We ran GFN1-xTB (tight binding) on CNTi2 (space group P-3m1) and found that its volume of the conventional unit cell is 114.2 Å³ and its number of formula units Z is 3.

When PbSeSnTe (space group Pmm2) is calculated with rVV10, the volume of the conventional unit cell (Z = 1) is 132.7 Å³ and the volume per atom is 33.17 Å³.

We ran DFT-r2SCAN on CuLa2Sn6 (space group Amm2) and found that its volume of the conventional unit cell is 487.3 Å³, its number of formula units Z is 2 and its volume per atom is 27.07 Å³.

We ran DFT-r2SCAN on Mg2RhAl (space group P63/mmc) and found that its volume of the conventional unit cell is 140.1 Å³, its number of formula units Z is 2 and its volume per atom is 17.51 Å³.

We ran PET-OMAD-S (machine-learned potential) on alpha-lithium oxide and found that its volume of the conventional unit cell (Z = 4) is 96.02 Å³.

When C2Ge3Sn5 (space group Cm) is calculated with PET-OMat-S (machine-learned potential), the volume of the conventional unit cell is 474.3 Å³, the number of formula units Z is 2 and the volume per atom is 23.71 Å³.

We ran rVV10 on GeS4SbSc (space group R3m) and found that its volume of the conventional unit cell (hexagonal axes, 21 atoms) is 483.6 Å³.

We ran DFT-r2SCAN on Ba2Ni2O5 (space group I41/amd) and found that its volume of the conventional unit cell is 546.8 Å³ and its number of atoms in the cell is 36.

We ran HISS+SOC on Sc2BiTe (space group C2/m) and found that its volume of the conventional unit cell (Z = 2) is 207.1 Å³.

When Ba2CuPtSb2 (space group P-6m2) is calculated with OFR2, the volume of the conventional unit cell is 172.1 Å³, the number of atoms in the cell is 6 and the volume per atom is 28.69 Å³.

We ran r2SCAN+D3(BJ) on ScSiSe3 (space group P-31m) and found that its volume of the conventional unit cell (Z = 2) is 242.6 Å³ and its volume per atom is 24.26 Å³.

When AgGa2 (space group P4/mmm) is calculated with DFT-PBEsol, the volume of the conventional unit cell is 52.92 Å³ and the number of formula units Z is 1.

When B4Be4ReW2 (space group I4/mmm) is calculated with DFT-r2SCAN, the volume of the conventional unit cell (Z = 2) is 194.3 Å³.

We ran DFT-r2SCAN on In2MgSe2Te2 (space group C2) and found that its volume of the conventional unit cell is 456.4 Å³ and its number of atoms in the cell is 14.

When Ga3Nd5 (space group I4/mcm) is calculated with DFT-r2SCAN, the volume of the conventional unit cell (Z = 4) is 905.3 Å³.

We ran DFT-PBEsol on CrN3NbZr (space group I4mm) and found that its volume of the conventional unit cell is 126.0 Å³ and its number of formula units Z is 2.

We ran DFT-r2SCAN on CNi2Ti4 (space group Fd-3m) and found that its volume of the conventional unit cell is 1463 Å³ and its number of atoms in the cell is 112.

We ran r2SCAN+U on Ba2CrCuO6 (space group P2) and found that its volume of the conventional unit cell (Z = 1) is 157.5 Å³.

When K4ThPu3S8 (space group R-3m) is calculated with r2SCAN+rVV10, the volume of the conventional unit cell (hexagonal axes, Z = 3) is 1304 Å³ and the volume per atom is 27.17 Å³.

We ran PET-OMat-S (machine-learned potential) on AsPd4 (space group P-42_1c) and found that its volume of the conventional unit cell is 158.8 Å³ and its number of formula units Z is 2.

When ScNb2Al (space group P4/mmm) is calculated with optB86b-vdW, the volume of the conventional unit cell (Z = 1) is 72.57 Å³.

We ran DFT-HSE06 on BiSe2Ti (space group P-6m2) and found that its volume of the conventional unit cell is 97.49 Å³ and its number of atoms in the cell is 4.

We ran PET-OMAD-S (machine-learned potential) on Hf2ZrC2N (space group I4mm) and found that its volume of the conventional unit cell is 145.2 Å³, its number of atoms in the cell is 12 and its volume per atom is 12.10 Å³.

When Al3CoNiRu (space group P4mm) is calculated with SOGGA11, the volume of the conventional unit cell is 76.63 Å³ and the number of formula units Z is 1.

We ran rev-vdW-DF2 on Ga2Sb2Te5 (space group P-3m1) and found that its volume of the conventional unit cell is 290.8 Å³, its number of formula units Z is 1 and its volume per atom is 32.31 Å³.

We ran HISS on ReV7 (space group I4/mmm) and found that its volume of the conventional unit cell is 208.1 Å³ and its number of formula units Z is 2.

We ran optPBE-vdW on inverse Heusler Mn2RuSn (space group F-43m) and found that its volume of the conventional unit cell (Z = 4) is 249.0 Å³ and its volume per atom is 15.56 Å³.

We ran r2SCAN+D3(BJ) on La2O6ScY (space group P-6m2) and found that its volume of the conventional unit cell is 195.5 Å³ and its number of formula units Z is 1.

We ran r2SCAN0 on Cs24Pr7YO24 (space group Cm) and found that its volume of the conventional unit cell is 3153 Å³, its number of atoms in the cell is 112 and its volume per atom is 28.15 Å³.

When CdSnTe4Zn2 (space group C2) is calculated with SevenNet-l3i5 (machine-learned potential), the volume of the conventional unit cell is 559.1 Å³, the number of formula units Z is 2 and the volume per atom is 34.94 Å³.

When LuCl3 (lutetium chloride) (space group Pmmn) is calculated with rev-vdW-DF2, the volume of the conventional unit cell is 210.3 Å³ and the number of formula units Z is 2.

When Gd2Ni2O5 (space group Pbam) is calculated with r2SCAN+U, the volume of the conventional unit cell (36 atoms) is 428.8 Å³.